{"formula": "La2MgCo5B2 (lanthanum magnesium cobalt boride)", "sg": "P4/mbm", "xc": "r2SCAN", "average volume of lanthanum atoms by Bader partitioning [Å³]": 18.7, "average volume of magnesium atoms by Bader partitioning [Å³]": 6.5, "average volume of cobalt atoms by Bader partitioning [Å³]": 15.8, "average volume of boron atoms by Bader partitioning [Å³]": 9.1}
{"formula": "AgPtF6 (silver platinum fluoride)", "sg": "P-1", "case": "(1 0 -1) surface plane, half a layer of F termination above F, from the bulk band edges", "xc": "r2SCAN", "surface ionization potential (IP) [eV]": 8.4}
{"formula": "Ba2ZnTe2F2", "sg": "P-4m2", "case": "+3.38% shear, axes [001] and [100]", "xc": "PBEsol", "static dielectric constant ε0": 13}
{"formula": "intermetallic Ni2Pd4Cu3Al3", "sg": "P3m1", "xc": "LDA", "N(E) within ~0.4 eV of EF [states/eV per atom]": 0.518}
{"formula": "AgAsO3", "sg": "C2/m", "xc": "r2SCAN-L", "theoretical minimum direct band gap [eV]": 0.516}
{"formula": "intermetallic Fe4Rh4Pt5", "sg": "I4/m", "xc": "r2SCAN", "density of states at the Fermi level [per eV per atom]": 0.77}
{"formula": "intermetallic LaCoAl4", "sg": "Pmma", "case": "positive charge carriers (holes)", "xc": "r2SCAN + spin-orbit coupling", "remark": "The undoped crystal's own electrons and holes change the coefficient by 10 μV/K or more up to 10²⁰ per cm³ at 300 K, up to 10²¹ at 600 K and up to 10²¹ at 900 K, and the second set's often at heavier doping and lower temperature too. Those values, of which some even have their sign reversed, hang on the overlap, and on giving electrons and holes the same relaxation time. HSE06 gives these bands no gap", "Seebeck coefficient (1e+18 cm⁻³ doping, 300 K) [uV/K]": -5, "Seebeck coefficient (1e+19 cm⁻³ doping, 300 K) [uV/K]": -5, "Seebeck coefficient (1e+20 cm⁻³ doping, 300 K) [uV/K]": -1, "Seebeck coefficient (1e+21 cm⁻³ doping, 300 K) [uV/K]": 15}
{"formula": "tungsten oxytetrabromide", "sg": "I4", "case": "N substituting for O", "xc": "r2SCAN+rVV10 with HSE06 band edges", "remark": "further charges may be stable", "ZPL (e⁻ capture at q = 0) [eV]": 1.00, "Franck–Condon relaxation energy on electron trapping by the 0 charge state [eV]": 0.61, "average vibrational quantum for electron capture by a centre of charge 0 [meV]": 23, "Huang–Rhys factor (lower bound) for electron capture in the 0 charge state": 26.5, "classical barrier for nonradiative electron capture in the 0 charge state [eV]": 0.06}